r²SCAN gives Sc2Mo4Ga3C3 (No. 15) a plasma energy of 2.29 eV, an RMS Fermi velocity of 2.50 ×10⁵ m/s, a ρ0 × λ of 24.9 ×10⁻¹⁶ Ω m², a ħω_p,min of 2.13 eV, a plasma frequency along the direction where it is highest of 2.53 eV and a figure of merit ρλ along the optimal transport axis of 20.4 ×10⁻¹⁶ Ω m².
r2SCAN+rVV10 gives La6P2TeSe3 (C2/m) a calculated VBM–CBM gap of 0.00 eV.
r²SCAN predicts that Fe2CoCuN (No. 123) has a distance between the nearest cobalt and nitrogen atoms of 1.88 angstrom, a distance between the nearest iron and nitrogen atoms of 1.89 angstrom and a distance between the nearest iron and copper atoms of 2.66 angstrom.
r²SCAN gives MgTi3N (No. 221) an avg. Bader charge (Mg) of 1.44 e, an avg. Bader charge (Ti) of 0.30 e and an avg. Bader charge (N) of -2.35 e.
r²SCAN gives the ScSbO3(11-20) surface (No. 160) a γ_surf of 1.12 J/m^2.
r²SCAN gives Ti4NbCo5 (No. 123) a calculated VBM–CBM gap of 0.00 eV.
r2SCAN+rVV10 predicts that Ba2Ca2Sb2F (No. 139) has a d ln M/d ln V of 1.00 and a K of 39.4 GPa.
r2SCAN+SOC predicts that V2CrPt9 (P4/mmm) has a local orbital moment on V for spin quantisation along the c axis of 0.040 μB, a local orbital moment on Cr for spin quantisation along the c axis of 0.073 μB, a μ_orb of V (spins ∥ a) of 0.036 μB and a μ_orb of Cr (spins ∥ a) of 0.074 μB.
r²SCAN predicts that LaScNi4Ga2 (No. 187) has a calculated VBM–CBM gap of 0.00 eV.
r2SCAN+rVV10 predicts that Tl2PmP2S7 (C2/m) (remark: 4f levels left out) has an E above hull of 0.0 meV per atom, a mass per unit volume of 4.66 g/cm^3 and a spin-orbit-corrected formation energy per atom of -0.873 eV per atom.
r²SCAN predicts that crystalline Ti3MoN4/a-ZrO2 (remark: a learned potential made the glass) has a vacuum work function of the electrode cleaved from the insulator of 2.911 eV and an unrelaxed W_sep of 2.086 J/m^2.
HSE06+SOC predicts that AgCuIn2Te4 (No. 82) has an undoped a-axis Seebeck coefficient at 600 K of -422 μV/K, an undoped a-axis Seebeck coefficient at 900 K of -274 μV/K, a Seebeck tensor component Scc at 600 K without doping of -393 μV/K and a Seebeck tensor component Scc at 900 K without doping of -241 μV/K.
r²SCAN predicts that SrLa2Si2S2 (R-3m) has a magnetic moment of 0.00 Bohr magnetons per atom.
r²SCAN predicts that Ti3AlN (Pm-3m) (+3.6% uniaxial strain along [001]) has a σ_uniaxial (tensile > 0) of 1.070 GPa.
r2SCAN+rVV10 and r2SCAN predicts that zirconium tetrachloride (ZrCl4) (No. 13) has a hole Fröhlich parameter αh of 4.76, a binding energy E_pol of a hole polaron of 157 meV and an averaged LO-phonon energy ELO of 31 meV.
r²SCAN gives Ru_i migration in zinc telluride (ZnTe) (neutral, unpaired electrons: 2) (remark: The search reached its limit of time before it had tried every likely hop, so a lower path is likelier than usual; this method missed its lab check) an E_mig for diffusion in three dimensions of 0.79 eV.